Simulation summary

Compound & Symmetry & Theory & Result \\
\hline
InAu₂Sb & Cm, monoclinic & PBEsol & unit cell volume (8 atoms) 181.4 Å³ \\
InAl₂P₂As & Imm2, orthorhombic & r²SCAN & unit cell volume 273.8 Å³; number of formula units Z 2 \\
K2ClBr & P4/mmm & RPBE & unit cell volume (4 atoms) 153.7 Å³ \\
double perovskite Ba₂ZnMoO₆ & - & PBE & unit cell volume 547.3 Å³; number of formula units Z 4 \\
Cd₂STe & P4̄m2, tetragonal & PET-MAD-S 1.6 (machine-learned potential) & unit cell volume 120.1 Å³; number of formula units Z 1 \\
MoPt2-type VPt₂ & - & PET-OMAD-S (machine-learned potential) & unit cell volume 84.90 Å³; number of formula units Z 2; volume per atom 14.15 Å³ \\
Au3Cu2 & C2/m & EAM (force field) & unit cell volume (Z = 2) 145.4 Å³ \\
In₂Ga₂SeS₂Te & Cm, monoclinic & r²SCAN+D3(BJ) & unit cell volume 430.2 Å³; number of atoms in the cell 16; volume per atom 26.89 Å³ \\
Sc₃Ti₅N₈ & R3̄m, rhombohedral & MACE-MPA-0 (machine-learned potential) & unit cell volume (hexagonal axes) 491.7 Å³; number of atoms in the cell 48 \\
Ba₂ZrTiO₆ & P4/mmm, tetragonal & SevenNet-0+D3(BJ) (machine-learned potential) & unit cell volume 140.0 Å³; number of atoms in the cell 10 \\
NaAgXeO2 & P-1 & r²SCAN & unit cell volume (Z = 16) 1901 Å³ \\
PdIn2 & Fm-3m & PBEsol & unit cell volume (12 atoms) 257.0 Å³; volume per atom 21.41 Å³ \\